Computed values

r2SCAN run on Sc10TaNb9O40 (P2) finished: shear modulus = 70 GPa, Young's modulus of elasticity = 186 GPa
r2SCAN run on manganese iridium germanide Mn6IrGe (#225) finished: shear modulus = 64 GPa, Young's modulus of elasticity = 152 GPa
r2SCAN run on Zr3Ru2CuIn3 (P-62m) finished: shear modulus = 69 GPa, Young's modulus of elasticity = 179 GPa
r2SCAN run on ordered CaAuSb0.5P0.5 (#156) finished: shear modulus = 30.2 GPa, Young's modulus of elasticity = 78.0 GPa, lateral contraction ratio ν = 0.29, ρ = 7.46 g/cm3, inverse volume compressibility = 55.9 GPa, universal anisotropy index A^U = 0.74
r2SCAN run on ordered Ta0.5Nb0.5O2 (#109) finished: shear modulus = 89.4 GPa, Young's modulus of elasticity = 241 GPa, lateral contraction ratio ν = 0.35, ρ = 7.92 g/cm3, inverse volume compressibility = 264 GPa, universal anisotropy index A^U = 0.70
r2SCAN run on RbK2LuV2O8 (P-3m1) finished: shear modulus = 33.0 GPa, Young's modulus of elasticity = 82.2 GPa, lateral contraction ratio ν = 0.24, ρ = 4.15 g/cm3, inverse volume compressibility = 52.1 GPa, universal anisotropy index A^U = 0.87
r2SCAN+rVV10 run on C6H8N12Zn (#2) finished: shear modulus = 6.8 GPa, Young's modulus of elasticity = 17.9 GPa, lateral contraction ratio ν = 0.33, ρ = 1.90 g/cm3, inverse volume compressibility = 16.4 GPa, universal anisotropy index A^U = 1.7
r2SCAN run on Ni9Ga2S2 (I-4m2) finished: shear modulus = 66.7 GPa, Young's modulus of elasticity = 177 GPa, lateral contraction ratio ν = 0.32, ρ = 7.81 g/cm3, inverse volume compressibility = 167 GPa, universal anisotropy index A^U = 0.29
r2SCAN run on Hf4AlGeC2 (#187) finished: shear modulus = 111 GPa, Young's modulus of elasticity = 268 GPa, lateral contraction ratio ν = 0.21, ρ = 10.7 g/cm3, inverse volume compressibility = 154 GPa, universal anisotropy index A^U = 0.02
r2SCAN run on Co4Rh (I4/m) finished: shear modulus = 96.7 GPa, Young's modulus of elasticity = 252 GPa, lateral contraction ratio ν = 0.30, ρ = 9.66 g/cm3, inverse volume compressibility = 210 GPa, universal anisotropy index A^U = 1.3
r2SCAN run on FeCuAl2 (P4/mmm) finished: shear modulus = 93 GPa, Young's modulus of elasticity = 228 GPa
r2SCAN run on intermetallic Y2NbIr4Ga3 (#115) finished: shear modulus = 31.9 GPa, Young's modulus of elasticity = 89.5 GPa, lateral contraction ratio ν = 0.40, ρ = 11.3 g/cm3, inverse volume compressibility = 151 GPa
r2SCAN run on Sr2EuMgSi2O8 (#2) finished: shear modulus = 64 GPa, Young's modulus of elasticity = 161 GPa
r2SCAN+rVV10 run on C16H15NO2 (#2) finished: shear modulus = 4.3 GPa, Young's modulus of elasticity = 11.4 GPa, lateral contraction ratio ν = 0.31, ρ = 1.34 g/cm3, inverse volume compressibility = 10.0 GPa, universal anisotropy index A^U = 3.1
r2SCAN run on yttrium ruthenium rhodium phosphide YRuRhP2 (#119) finished: shear modulus = 103 GPa, Young's modulus of elasticity = 259 GPa, lateral contraction ratio ν = 0.26, ρ = 7.65 g/cm3, inverse volume compressibility = 182 GPa, universal anisotropy index A^U = 0.17
r2SCAN run on intermetallic HfPd9Ag2 (#123) finished: shear modulus = 53.4 GPa, Young's modulus of elasticity = 145 GPa, lateral contraction ratio ν = 0.36, ρ = 12 g/cm3, inverse volume compressibility = 167 GPa, universal anisotropy index A^U = 1.4